DFT results

Q: What does HSE give for Sn3Si5 in R3m?
A: The average volume per atom is 25.3 Å^3/atom.

Q: What does r²SCAN+rVV10 give for a barium arsenate(0001) slab in R-3m?
A: The surface energy is 0.67 J/m2.

Task: estimate the HSE result for EuLiRb2Br6 in Fm-3m.
Answer: calculated minimum direct energy gap 1.47 eV

Q: What does r²SCAN, against HSE06's band edges give for F on N's site in ScAl3N4 in Pmn21?
A: The donor CTL below the CB minimum is 1.65 eV, the acceptor transition level relative to the valence band maximum is 4.64 eV and the F defect level depth (deepest level) is 1.76 eV.

Task: estimate the r²SCAN result for SnTl5Ca6 in Cmmm.
Answer: reflectivity for light of wavelength 450 nm 45 %, reflectivity for light of wavelength 550 nm 63 %, reflectivity for light of wavelength 633 nm 75 % and reflectivity for light of wavelength 650 nm 77 %

Task: estimate the r²SCAN+rVV10 result for ULa2K2S6 in C2/m.
Answer: absolute value of the nuclear quadrupole coupling constant of lanthanum 40.9 MHz and highest nuclear quadrupole resonance frequency of lanthanum 8.77 MHz

Task: estimate the r²SCAN+rVV10 result for In2BaSe4 in I422 (at 300 K).
Answer: cutoff frequency for 50% of the phonon heat transport 38 1/cm and cutoff frequency for 90% of the phonon heat transport 85 1/cm

Task: estimate the r²SCAN result for a neutral Ir vacancy in LiIrF6 in R-3 (32-atom cell, from the pure elements) (remark: doubtful).
Answer: ΔEf 14.09 eV

Q: What does r²SCAN give for strontium fluoride in P6_3mc?
A: The G is 21 GPa and the Young's modulus (Y) is 54 GPa.
As measured, SrF2 (Fm-3m) has a shear modulus of 35 GPa and a Young's modulus of 89 GPa.

Q: What does spin-polarised G0W0 from r²SCAN (with PBEsol+U's spin-orbit coupling added) give for VYO3 in Pnma (start: r²SCAN)?
A: The energy separation between spin-up and spin-down conduction band minima from single-shot GW on r2SCAN with SOC is 0.83 eV and the position of the lowest empty d state relative to the CBM from r²SCAN-based G₀W₀ with spin-orbit coupling is 0.00 eV.

Q: What does r²SCAN + spin-orbit coupling give for HoB4 in P4/mbm (remark: The undoped crystal's own electrons and holes change the coefficient by 10 μV/K or more up to 10²¹ per cm³ at 300 K, up to 10²¹ at 600 K and up to 10²¹ at 900 K, and the second set's often at heavier doping and lower temperature too. Those values hang on the overlap, and on giving electrons and holes the same relaxation time. r2SCAN can close a real gap)?
A: The Seebeck coefficient α at 300 K without doping is 2 uV/K, the Seebeck coefficient α at 600 K without doping is 2 uV/K and the Seebeck coefficient α at 900 K without doping is 2 uV/K.

Q: What does r²SCAN+rVV10 give for AcLa2K3Te6 in C2/m?
A: The energy separation between the two highest valence bands is 0.00 eV.

Task: estimate the r²SCAN result for silver chromium diselenide in R-3m.
Answer: EFG tensor eigenvalue Vzz for Ag -19.2 ×10²¹ V/m², (Vxx − Vyy)/Vzz at the Ag site 0.00, EFG tensor eigenvalue Vzz for Cr 1.22 ×10²¹ V/m², (Vxx − Vyy)/Vzz at the Cr site 0.00, absolute value of the nuclear quadrupole coupling constant of chromium 4.43 MHz and highest nuclear quadrupole resonance frequency of chromium 2.22 MHz

Task: estimate the HSE result for RbLi2Ga2(BO3)3 in P2/c.
Answer: calculated minimum direct energy gap 5.93 eV and calculated fundamental gap including spin–orbit effects 5.82 eV

Q: What does r²SCAN give for InPd2Zr3 in P4/mmm?
A: The EFG tensor eigenvalue Vzz for Pd is -1.13 ×10²¹ V/m², the (Vxx − Vyy)/Vzz at the Pd site is 0.00, the absolute value of the nuclear quadrupole coupling constant of palladium is 18.0 MHz, the highest nuclear quadrupole resonance frequency of palladium is 5.39 MHz, the EFG tensor eigenvalue Vzz for In is -14.2 ×10²¹ V/m² and the (Vxx − Vyy)/Vzz at the In site is 0.00.

Task: estimate the r²SCAN with HSE06 band edges result for Si on P's site in zinc-blende GaP in F-43m.
Answer: number of unpaired electrons (q = 0) 1 and number of unpaired electrons (q = -1) 0.00

Q: What does r²SCAN+rVV10 give for monoclinic Ga2O3(100) with a ZnFe2O4(100) overlayer?
A: The work per unit area to separate the interface into two free surfaces is 1.30 J/m2, the minimum interfacial distance is 1.89 Å and the interface dipole is 0.368 eV.

Task: estimate the r²SCAN+rVV10 result for La2OSe2 in Pnma (at 300 K).
Answer: intragranular κ_lat along the a axis (grain size 100 nm) 0.69 W m⁻¹ K⁻¹, phonon thermal conductivity in the b direction inside one 100 nm grain 2.8 W m⁻¹ K⁻¹ and κL along c in a single 100 nm grain 1.5 W m⁻¹ K⁻¹

Task: estimate the WC result for Pt2NbTiSi2 in Pmc2_1 (1 + 1 superlattice) (remark: doubtful: the average over energy may be far from the value at the Fermi level itself, and can even change the other way).
Answer: D(E) averaged from about 0.4 eV below to about 0.4 eV above EF 0.550 states/eV per atom

Q: What does r²SCAN+D3(BJ) give for C4H5N3O5 in P-1 (remark: doubtful)?
A: The conduction-band effective mass is 4.84 m0.

Task: estimate the r²SCAN result for Zr3Fe5Co3Al in R3m.
Answer: Zr 4d PDOS per atom integrated over occupied states 3.2, band center ε_4d − EF of occupied Zr states -2.43 eV, Fe 3d PDOS per atom integrated over occupied states 6.8, band center ε_3d − EF of occupied Fe states -2.49 eV, Co 3d PDOS per atom integrated over occupied states 7.8 and band center ε_3d − EF of occupied Co states -2.48 eV

Task: estimate the r²SCAN result for Ga4La9 in I4/m.
Answer: elastic stiffness constant C16 -4.1 GPa

Q: What does r²SCAN shifted to the HSE06 gap + spin-orbit coupling give for TlRb3Cs2Br6 in C2/m?
A: The direct optical absorption onset E_onset at 1 μm⁻¹ is 4.47 eV, the calculated onset–gap separation (E_onset − E_gap) is 0.01 eV, the direct optical absorption onset E_onset at 10 μm⁻¹ is 4.69 eV, the α_direct at λ = 589 nm is 0.00 per μm and the ideal solar cell efficiency for a 0.5 μm thick absorber with direct absorption only is 0.0 %.

Q: What does r²SCAN give for eta6-Sn4Cu5?
A: The Cu 3d PDOS per atom integrated over occupied states is 9.7, the band center ε_3d − EF of occupied Cu states is -3.63 eV, the Sn 5s PDOS per atom integrated over occupied states is 1.6, the band center ε_5s − EF of occupied Sn states is -7.43 eV, the Sn 5p PDOS per atom integrated over occupied states is 2.9 and the band center ε_5p − EF of occupied Sn states is -3.60 eV.